crystal	symmetry	theory	remark	result
MoVN₂	R-3m	PBE	doubtful	unit cell volume (hexagonal axes) 113.6 Å³; number of atoms in the cell 12
C₁₈H₁₀Cl₂O₂S₂	P2₁/c	r2SCAN+D3(BJ)	-	unit cell volume (Z = 2) 745.8 Å³; volume per atom 10.97 Å³
Zn₃Pb₅S₇Se	P3m1	PET-OMat-S (machine-learned potential)	-	unit cell volume (16 atoms) 467.0 Å³
NiTb₇I₁₂	R-3	r²SCAN	-	unit cell volume (hexagonal axes) 2234 Å³; number of formula units Z 3
Cu₂LuGdGe₂	P3m1	r²SCAN	-	unit cell volume (6 atoms) 111.2 Å³
InBPAs	Pmn2₁	r²SCAN	-	conventional cell volume (Z = 2) 151.6 Å³
Cu	Fm-3m	GFN1-xTB (tight binding)	-	volume of the conventional unit cell 55.85 Å³; number of atoms in the cell 4; volume per atom 13.96 Å³
sphalerite zinc telluride	-	PBEsol	-	conventional cell volume (8 atoms) 223.2 Å³; volume per atom 27.90 Å³
Al₈Cu₄AgIr₃	Cm	PBE	-	conventional cell volume (Z = 2) 485.4 Å³
PdCs₂Br₄F₂	I4/mmm	r2SCAN+rVV10	-	unit cell volume 539.5 Å³; number of formula units Z 2
ZnPb₂TeO₆	Fm-3m	r²SCAN	-	volume of the unit cell 512.8 Å³; number of formula units Z 4
GaMn₆MgGe₅	Cm	r²SCAN	-	cell volume (26 atoms) 392.3 Å³
SnSrGeO₅	C2/c	r2SCANh	-	cell volume (Z = 4) 430.1 Å³; volume per atom 13.44 Å³
InCl₃ (indium(III) chloride)	C2/m	revPBE+D3	-	unit-cell volume (16 atoms) 424.5 Å³; volume per atom 26.53 Å³
Ti₃S	P6₃22	PBEsol	-	volume of the unit cell 132.5 Å³; number of formula units Z 2
RuMg	P2₁	r²SCAN	-	cell volume V (Z = 40) 1278 Å³
NbP (niobium phosphide)	Pnma	HSE06	-	unit-cell volume (8 atoms) 119.2 Å³
UAs (uranium arsenide)	P6₃/mmc	PBEsol	-	unit cell volume (Z = 2) 116.1 Å³; volume per atom 29.03 Å³
PaTl₄Se₄	C2/m	r2SCAN+rVV10	-	unit cell volume 551.0 Å³; number of atoms in the cell 18
Al₃YO₆	R3	MACE-MPA-0 (machine-learned potential)	-	volume of the unit cell (hexagonal axes, 30 atoms) 296.8 Å³
Ge2HgS2Te	P-3m1	AM05	-	unit cell volume (6 atoms) 131.2 Å³
FeBaO₃	I4/mmm	HSE06	-	volume of the conventional unit cell 250.6 Å³; number of formula units Z 4
Ca2N2S	C2/c	PBEsol	-	unit cell volume 336.5 Å³; number of atoms in the cell 20
SnCs₂BrI₃	Immm	r2SCAN+D3(BJ)-ATM	-	conventional cell volume 681.6 Å³; number of formula units Z 2
GaAl₂InP₃Sb	Ima2	PBEsol	-	unit cell volume 753.1 Å³; number of formula units Z 4; volume per atom 23.53 Å³
CuAg₂NTe₄	P-42₁m	r²SCAN	-	cell volume V (16 atoms) 409.1 Å³
K3NaTl4Br8	R-3m	r2SCAN+rVV10	-	conventional cell volume (hexagonal axes, 48 atoms) 1652 Å³
La2SrIn	P4/mmm	HSE06	-	unit cell volume (Z = 1) 148.2 Å³; volume per atom 37.05 Å³
CaCdI4	C2/m	r2SCAN+rVV10	-	cell volume (12 atoms) 456.7 Å³; volume per atom 38.06 Å³
YScN₂	P4/mmm	PBEsol	-	volume of the unit cell (4 atoms) 51.34 Å³; volume per atom 12.83 Å³
α-Sr3P2O8	R-3m	PBEsol	-	unit cell volume (hexagonal axes, 39 atoms) 492.1 Å³
Mo₃TiS₅Se₃	P3m1	r2SCAN+rVV10	-	cell volume 229.8 Å³; number of atoms in the cell 12